{"formula": "Sn3O4", "sg": "P21/c", "case": "(100) surface", "xc": "r²SCAN+rVV10", "E_surf [J m-2]": 0.2}
{"formula": "Ga6Se5S", "sg": "P3m1", "case": "+0.8% strain applied along the [1-100] axis", "xc": "rVV10", "total energy per atom referenced to zero strain [meV/atom]": 0.389, "stress along the uniaxial loading direction (positive for tension) [GPa]": 0.621}
{"formula": "Tl3AsS3", "sg": "R3m", "case": "-1.6% biaxial strain in the (0001) plane", "xc": "PBEsol", "strain perpendicular to the (0001) plane [%]": 1.892}
{"formula": "ordered AlSb0.5As0.5", "sg": "R3m", "xc": "r²SCAN+rVV10", "calculated bandgap energy [eV]": 0.9}
{"formula": "CrBiO4Cl", "sg": "C2/m", "xc": "r²SCAN", "bismuth electric field gradient (Vzz) [×10²¹ V/m²]": -11.9, "(Vxx − Vyy)/Vzz at the Bi site": 0.33, "absolute value of eQV_zz/h at the bismuth nucleus [MHz]": 121, "highest NQR transition frequency for Bi [MHz]": 20.0, "chromium electric field gradient (Vzz) [×10²¹ V/m²]": 2.48, "(Vxx − Vyy)/Vzz at the Cr site": 0.63}
{"formula": "yttrium magnesium manganese oxide (Y2MgMnO6)", "sg": "C2/m", "xc": "r²SCAN+U", "second-order elastic constant C44 [GPa]": 88.4, "second-order elastic constant C55 [GPa]": 98.8, "second-order elastic constant C66 [GPa]": 34.7, "second-order elastic constant C15 [GPa]": -22.5, "second-order elastic constant C25 [GPa]": -23.3, "second-order elastic constant C35 [GPa]": -39.3}
{"formula": "ordered CdSe0.2S0.8", "sg": "Cmc21", "xc": "HSE06", "calculated bandgap energy [eV]": 2.1}
{"formula": "nickel cobalt oxide (NiCoO2)", "sg": "P21/m", "case": "double counting: following, bands: r2scan, kelvin: 600", "xc": "r²SCAN+DMFT at 600 K", "change in resistivity ρ on lowering the assumed scattering rate from Γ to Γ/10 [%]": 58}
{"formula": "Fe8Ir intermetallic", "sg": "R-3", "xc": "r²SCAN", "shear modulus G [GPa]": 64, "Young's modulus [GPa]": 172}
{"formula": "holmium sulfide (Ho5S7)", "sg": "C2/m", "xc": "r²SCAN", "volume-normalised absorption cross-section of a small spherical particle in water over 400–700 nm [μm²/μm³]": 2.7, "volume-normalised absorption cross-section of a small spherical particle in water over 700–1350 nm [μm²/μm³]": 11}
{"formula": "stibivanite-2O (VSb2O5)", "case": "absolute temperature 600 K", "xc": "r²SCAN+U", "lattice component of thermal conductivity (κl) [W/mK]": 1.5, "κL (isotopically pure) [W/mK]": 1.5, "phonon thermal conductivity for a grain size of 100 nm [W/mK]": 1.3, "lattice heat diffusivity [mm²/s]": 0.58, "volumetric heat capacity at constant volume [MJ/(m³ K)]": 2.54, "anharmonic phonon linewidth as a percentage of phonon frequency (weighted by heat capacity)": 5.5}
{"formula": "Ru3CoNiAl5 intermetallic", "sg": "P4mm", "xc": "HSE06", "cell volume per atom [Å³/atom]": 13}
{"formula": "Cs2HOCl", "sg": "P21/m", "xc": "r²SCAN+D3(BJ)-ATM", "remark": "without LO-TO splitting", "ω_max(Γ) [1/cm]": 3769}
{"formula": "Mg4In3", "sg": "I4/mmm", "xc": "r²SCAN", "electron population outside the atomic regions per formula unit": 0.09}
{"formula": "In(SeO3)F", "sg": "P-1", "xc": "r²SCAN", "average phonon frequency of the In atoms [1/cm]": 170, "average phonon frequency of the Se atoms [1/cm]": 257, "average phonon frequency of the O atoms [1/cm]": 437, "average phonon frequency of the F atoms [1/cm]": 258}
{"formula": "copper zinc germanide (Cu4Zn2Ge)", "sg": "Cmmm", "xc": "r²SCAN", "interband part of Im ε(ω) at a photon energy of 3 eV": 9.4, "interband part of Im ε(ω) at a photon energy of 5 eV": 6.0}
{"formula": "ordered ScMg0.25Zn0.75", "sg": "P4/mmm", "xc": "r²SCAN", "unscreened Drude plasma energy [eV]": 3.07, "smallest eigenvalue of the unscreened plasma frequency tensor [eV]": 2.57, "lowest plasmon energy ħω_pl [eV]": 13.01, "localised surface plasmon Q factor (−ε1/ε2) for 633 nm light": 0.21, "fraction of incident sunlight absorbed by an opaque specimen [%]": 45, "VLT (10 nm film) [%]": 30}
{"formula": "titanium oxide (Ti3O5)", "sg": "Cmc21", "xc": "r²SCAN+U", "theoretical density [g/cm3]": 3.92, "experiment": "Ti3O5 (monoclinic, C2/m): density = 4.24 g/cm³ (theoretical density)"}
{"formula": "LaTcO2N", "sg": "Pna21", "xc": "HSE06", "cell volume per atom [Å³/atom]": 12}
{"formula": "Zr2Rh2Ga", "sg": "Immm", "xc": "r²SCAN", "wavelength of the dip in reflectivity [nm]": 500, "reflectance at the dip minimum [%]": 43}
{"formula": "KSbTe2S6", "sg": "R3", "xc": "r²SCAN+rVV10", "Bader partial charge averaged over K sites [e]": 0.85, "Bader partial charge averaged over Sb sites [e]": 1.32, "Bader partial charge averaged over Te sites [e]": 1.24, "Bader partial charge averaged over S sites [e]": -0.78}
{"formula": "cubic NbBaO3", "xc": "WC", "DOS within ~0.4 eV of EF [states/eV per atom]": 0.253}
{"formula": "titanium iridium nitride (Ti4IrN3)", "sg": "P63/mmc", "xc": "r²SCAN", "E_form [eV per atom]": -1.6}
{"formula": "rubidium thallium molybdenum bromide (RbTl2MoBr6)", "sg": "P21/c", "xc": "r²SCAN+U+rVV10", "TC [K]": 3.5, "TMF [K]": 4.9, "paramagnetic Curie temperature θp [K]": 4.9, "width of the magnon spectrum [meV]": 1.6, "spin stiffness D [meV Å²]": 6.7, "exchange stiffness coefficient [pJ/m]": 0.02}
{"formula": "Al2AgS3I", "sg": "Cm", "xc": "HSE06", "cell volume per atom [Å³/atom]": 25}
{"formula": "SnSe2O6", "sg": "R3", "xc": "r²SCAN+rVV10", "E_form [eV per atom]": -1.1}
{"formula": "Ni2Pd2Cu intermetallic", "sg": "Cmmm", "xc": "r²SCAN with spin–orbit coupling", "total spin magnetisation (μ₀M_spin) [T]": 0.34}
{"formula": "lanthanum molybdenum oxide (La3Mo2O10)", "sg": "P1", "xc": "r²SCAN+U", "second-order elastic constant C45 [GPa]": -4.9, "second-order elastic constant C46 [GPa]": -4.4, "second-order elastic constant C56 [GPa]": 2.3}
{"formula": "Y2ZnIn3 intermetallic", "sg": "Fmmm", "xc": "r²SCAN", "reflectance at a wavelength of 450 nm [%]": 53, "reflectance at a wavelength of 550 nm [%]": 55, "reflectance at a wavelength of 633 nm [%]": 53, "reflectance at a wavelength of 650 nm [%]": 53}
{"formula": "vanadium gallium fluoride (VGaF3)", "sg": "Pm-3m", "case": "under biaxial strain of +2% in the (001) plane", "xc": "r²SCAN+rVV10", "largest local magnetic moment (spin contribution) [μB]": 2.357, "total energy per atom referenced to zero strain [meV/atom]": 6.505, "average of the two in-plane principal stresses (tension taken as positive) [GPa]": 3.619}
{"formula": "MnBiSe2Br", "sg": "Pnma", "xc": "r²SCAN+rVV10", "K/G": 1.78, "longitudinal sound velocity [km s⁻¹]": 3.31, "speed of sound (transverse waves) [km s⁻¹]": 1.87, "Debye sound velocity vD [km s⁻¹]": 2.08, "Debye temperature θD [K]": 211, "κL,min [W/mK]": 0.45}
{"formula": "V5Pt", "sg": "C2/m", "xc": "r²SCAN", "E_form [eV per atom]": -0.3}